PBE0 run on beta-Si3N4, pair made of a silicon monovacancy and an oxygen interstitial (remark: v_Si–O_i(-4) may not be converged; v_Si–O_i can rearrange into a lower defect) finished: (4−/3−) defect level above the top of the valence band = 3.81 eV
HISS run on Fe3Co4Ga (space group P4/mmm) finished: density of states within about 0.2 eV of the Fermi energy = 0.251 states/eV per atom, spin polarization around the Fermi energy = -19.15 %, maximum site-projected spin moment = 3.344 μB